DFT results

rhombohedral strontium nickel fluoride SrNiF₆ (R3̄, rhombohedral), temperature: 300
functional: Boltzmann equation in PET-MAD (on a structure that the potential relaxed and DFT didn't)
mean free path above which phonons carry half of the heat at 300 K (Boltzmann transport, machine-learned potential): 6.0 nm

cubic perovskite CsCaF₃ (Pm3̄m, cubic)
functional: HSE06@PBE
theoretical E_g^dir: 9.377 eV

tetragonal manganese chromium rhodium telluride Mn₃CrRh₄Te₄ (P4̄m2, tetragonal)
functional: r2SCAN
crystallographic density D_x: 8.18 g/cm^3
E_coh: 4.06 eV atom⁻¹
density of states at the Fermi energy: 0.49 per eV per atom

face-centered cubic Rh
functional: r2SCAN
DOS near E_F (about ±0.4 eV): 1.291 states/eV per atom